With r2SCAN with HSE06 band edges, we obtain for F_O in Rb₂Bi₂(SeO₃)₃F₂ (space group Cm, No. 8) (2a site at (0.94, 0, 0.42)) (remark: further charges may be stable) a zero phonon line (hole capture at charge 0) of 2.29 eV, a relaxation energy (hole capture at charge 0) of 1.38 eV, a mean phonon energy (hole capture at charge 0) of 40 meV, a lower bound on the Huang Rhys factor (hole capture at charge 0) of 34.8, a classical barrier to nonradiative capture (hole capture at charge 0) of 0.15 eV and an emission peak if radiative (hole capture at charge 0) of 0.91 eV.
Calculations on La_Ca in Ca₂ZrTiSi₂O₁₀ (space group P1̄, No. 2) with r2SCAN with HSE06 band edges (remark: further charges may be stable) yield a zero phonon line (hole capture at charge 0) of 3.83 eV, a relaxation energy (hole capture at charge 0) of 0.97 eV, a mean phonon energy (hole capture at charge 0) of 85 meV, a lower bound on the Huang Rhys factor (hole capture at charge 0) of 11.5, a classical barrier to nonradiative capture (hole capture at charge 0) of 2.10 eV and an emission peak if radiative (hole capture at charge 0) of 2.86 eV.
With r2SCAN with HSE06 band edges, we obtain for Ce at the Ge position in TlAlGeS3 (space group P2_1/m, monoclinic) (remark: further charges may be stable) a zero phonon line (electron capture at charge +1) of 0.73 eV and a classical barrier to nonradiative capture (electron capture at charge +1) of 0.00 eV.
With r2SCAN with HSE06 band edges, we obtain for S vacancy in CuZn2AlS4 (space group I-42m) a zero phonon line (electron capture at charge +2) of 1.88 eV, a relaxation energy (electron capture at charge +2) of 1.20 eV, a mean phonon energy (electron capture at charge +2) of 15 meV, a lower bound on the Huang Rhys factor (electron capture at charge +2) of 82.2, a classical barrier to nonradiative capture (electron capture at charge +2) of 0.10 eV and an emission peak if radiative (electron capture at charge +2) of 0.69 eV.
Calculations on Ga_S in Ga₂S₃ (gallium sesquisulfide) (space group Imm2, No. 44) (crystallographic site 4d, (x, y, z) = (0, 0.33, 0.24)) with r2SCAN with HSE06 band edges (remark: further charges may be stable) yield a zero phonon line (hole capture at charge 0) of 1.40 eV, a relaxation energy (hole capture at charge 0) of 0.55 eV, a mean phonon energy (hole capture at charge 0) of 24 meV, a lower bound on the Huang Rhys factor (hole capture at charge 0) of 22.6, a classical barrier to nonradiative capture (hole capture at charge 0) of 0.33 eV and an emission peak if radiative (hole capture at charge 0) of 0.85 eV.
With r2SCAN with HSE06 band edges, we obtain for S_F in Zr(PO₄)F (space group C2/c, No. 15) (remark: further charges may be stable) a zero phonon line (electron capture at charge 0) of 3.34 eV, a relaxation energy (electron capture at charge 0) of 1.29 eV, a mean phonon energy (electron capture at charge 0) of 61 meV, a lower bound on the Huang Rhys factor (electron capture at charge 0) of 21.0, a classical barrier to nonradiative capture (electron capture at charge 0) of 0.82 eV and an emission peak if radiative (electron capture at charge 0) of 2.05 eV.
Calculations on O on P's site in ZnSnAsP (space group I212121) with r2SCAN with HSE06 band edges yield a zero phonon line (electron capture at charge 0) of 0.66 eV, a relaxation energy (electron capture at charge 0) of 0.69 eV, a mean phonon energy (electron capture at charge 0) of 14 meV, a lower bound on the Huang Rhys factor (electron capture at charge 0) of 48.1 and a classical barrier to nonradiative capture (electron capture at charge 0) of 0.00 eV.
Calculations on B_C in 10H-carborundum (space group P3m1, No. 156) (1a site at (0, 0, 0.48)) with r2SCAN with HSE06 band edges yield a zero phonon line (electron capture at charge 0) of 1.81 eV, a relaxation energy (electron capture at charge 0) of 0.35 eV, a mean phonon energy (electron capture at charge 0) of 96 meV, a lower bound on the Huang Rhys factor (electron capture at charge 0) of 3.6, a classical barrier to nonradiative capture (electron capture at charge 0) of 1.56 eV and an emission peak if radiative (electron capture at charge 0) of 1.47 eV.
With r2SCAN with HSE06 band edges, we obtain for C_O in 2H-copper indium oxide a zero phonon line (hole capture at charge -1) of 1.28 eV, a relaxation energy (hole capture at charge -1) of 0.29 eV, a mean phonon energy (hole capture at charge -1) of 39 meV, a lower bound on the Huang Rhys factor (hole capture at charge -1) of 7.3, a classical barrier to nonradiative capture (hole capture at charge -1) of 0.87 eV and an emission peak if radiative (hole capture at charge -1) of 1.00 eV.
With r2SCAN with HSE06 band edges, we obtain for V_Al in GaAlO₃ (space group R32, No. 155) a zero phonon line (electron capture at charge -2) of 3.32 eV, a relaxation energy (electron capture at charge -2) of 1.33 eV, a mean phonon energy (electron capture at charge -2) of 69 meV, a lower bound on the Huang Rhys factor (electron capture at charge -2) of 19.4, a classical barrier to nonradiative capture (electron capture at charge -2) of 0.74 eV and an emission peak if radiative (electron capture at charge -2) of 1.98 eV.
Calculations on Mg_Y in Y₂ZnS₄ (space group Pnma, No. 62) (4a site at (0, 0, 0)) with r2SCAN with HSE06 band edges yield a zero phonon line (electron capture at charge 0) of 2.91 eV, a relaxation energy (electron capture at charge 0) of 0.72 eV, a mean phonon energy (electron capture at charge 0) of 23 meV, a lower bound on the Huang Rhys factor (electron capture at charge 0) of 31.4, a classical barrier to nonradiative capture (electron capture at charge 0) of 1.67 eV and an emission peak if radiative (electron capture at charge 0) of 2.19 eV.
Calculations on N_O in Ga₄TiO₈ (space group C2/m, No. 12) (on the 4i (0.35, 0, 0.54) site) with r2SCAN with HSE06 band edges yield a zero phonon line (electron capture at charge 0) of 2.66 eV, a relaxation energy (electron capture at charge 0) of 1.12 eV, a mean phonon energy (electron capture at charge 0) of 58 meV, a lower bound on the Huang Rhys factor (electron capture at charge 0) of 19.3, a classical barrier to nonradiative capture (electron capture at charge 0) of 0.52 eV and an emission peak if radiative (electron capture at charge 0) of 1.53 eV.